Computed values

* ordered Mg0.2Zn0.8S0.8Te0.2 in R3m: PET-MAD-S 1.6 (machine-learned potential) elastic constant C44 24.53 GPa, Poisson's ratio (Hill average) 0.306, longitudinal speed of sound in a polycrystal 4.980 km/s, transverse speed of sound in a polycrystal 2.634 km/s, elastic Debye temperature 313.4 K
* ZnAgPd2 in P4/mmm: PET-OMat-S (machine-learned potential) elastic constant C44 71.47 GPa, Poisson's ratio (Hill average) 0.360, longitudinal speed of sound in a polycrystal 4.139 km/s, transverse speed of sound in a polycrystal 1.935 km/s, elastic Debye temperature 260.1 K
* In5AsSb4 in R3m: PET-MAD-S 1.6 (machine-learned potential) elastic constant C44 19.34 GPa, Poisson's ratio (Hill average) 0.294, Vickers hardness (empirical estimate) 3.289 GPa, longitudinal speed of sound in a polycrystal 3.648 km/s, transverse speed of sound in a polycrystal 1.970 km/s, elastic Debye temperature 202.8 K
* LaRbF4 in P4/mmm: PET-MAD-S 1.6 (machine-learned potential) elastic constant C44 23.68 GPa, Poisson's ratio (Hill average) 0.291, longitudinal speed of sound in a polycrystal 4.573 km/s, transverse speed of sound in a polycrystal 2.482 km/s, elastic Debye temperature 313.5 K
* ordered Sn1.5GeSi0.5N4 in R3m: PET-OMat-S (machine-learned potential) elastic constant C44 118.8 GPa, Poisson's ratio (Hill average) 0.214, Vickers hardness (empirical estimate) 20.15 GPa, longitudinal speed of sound in a polycrystal 7.468 km/s, transverse speed of sound in a polycrystal 4.503 km/s, elastic Debye temperature 655.5 K
* ZrNbO4 in R-3m: SevenNet-l3i5 (machine-learned potential) elastic constant C44 104.6 GPa, Poisson's ratio (Hill average) 0.373, longitudinal speed of sound in a polycrystal 7.381 km/s, transverse speed of sound in a polycrystal 3.325 km/s, elastic Debye temperature 501.0 K
* Cr2LaSiGeC in P4mm: PET-OMat-S (machine-learned potential) elastic constant C44 99.19 GPa, Poisson's ratio (Hill average) 0.192, longitudinal speed of sound in a polycrystal 6.309 km/s, transverse speed of sound in a polycrystal 3.896 km/s, elastic Debye temperature 518.4 K
* Mo5Ti2 in R-3m: PET-MAD-S 1.6 (machine-learned potential) elastic constant C44 84.77 GPa, Poisson's ratio (Hill average) 0.316, longitudinal speed of sound in a polycrystal 5.595 km/s, transverse speed of sound in a polycrystal 2.899 km/s, elastic Debye temperature 385.4 K
* NbCs3O8 in I-42m, at the lattice parameters of Rb3NbO8: MACE-MPA-0 (machine-learned potential) elastic constant C44 13.49 GPa, Poisson's ratio (Hill average) 0.354, longitudinal speed of sound in a polycrystal 4.071 km/s, transverse speed of sound in a polycrystal 1.937 km/s, elastic Debye temperature 248.9 K
* Al3NiCoRu in P4mm: MACE-MPA-0 (machine-learned potential) elastic constant C44 111.5 GPa, Poisson's ratio (Hill average) 0.263, longitudinal speed of sound in a polycrystal 6.850 km/s, transverse speed of sound in a polycrystal 3.886 km/s, elastic Debye temperature 554.8 K
* NaICl2 in P6_3/mmc: GAM elastic constant C44 -0.38 GPa
* Ir3Fe in Pm-3m: LDA (remark: not the ground state; doubtful) elastic constant C44 306.5 GPa, Poisson's ratio (Hill average) 0.229, longitudinal speed of sound in a polycrystal 5.989 km/s, transverse speed of sound in a polycrystal 3.552 km/s, elastic Debye temperature 499.5 K